Simulation summary

According to DFT-r2SCAN, FeLa$_{3}$Sn in Pm$\bar{3}$m has a real relative permittivity (n² − k²) at 633 nm of 6.7 and an absorptive part ε$_{2}$ of the complex permittivity for 633 nm light of 20.
At the DFT-r2SCAN level, Ag$_{4}$Au$_{8}$In in Pmm2 shows a real relative permittivity (n² − k²) at 633 nm of -16 and an absorptive part ε$_{2}$ of the complex permittivity for 633 nm light of 5.5.
According to DFT-r2SCAN, TiTaGeC in P63mc has a real relative permittivity (n² − k²) at 633 nm of 1.4 and an absorptive part ε$_{2}$ of the complex permittivity for 633 nm light of 16.
According to DFT-r2SCAN, B$_{2}$Os$_{3}$U in P6/mmm has a real relative permittivity (n² − k²) at 633 nm of 7.5 and an absorptive part ε$_{2}$ of the complex permittivity for 633 nm light of 27.
According to DFT-r2SCAN, Ca4Al2Sn5 in P2/m has a real relative permittivity (n² − k²) at 633 nm of -0.48 and an absorptive part ε$_{2}$ of the complex permittivity for 633 nm light of 23.
At the DFT-r2SCAN level, AuLa$_{5}$Sn$_{2}$ in Pbam shows a real relative permittivity (n² − k²) at 633 nm of -1.1 and an absorptive part ε$_{2}$ of the complex permittivity for 633 nm light of 16.
At the DFT-r2SCAN level, Pt2InGa in Pmmn shows a real relative permittivity (n² − k²) at 633 nm of -2.2 and an absorptive part ε$_{2}$ of the complex permittivity for 633 nm light of 15.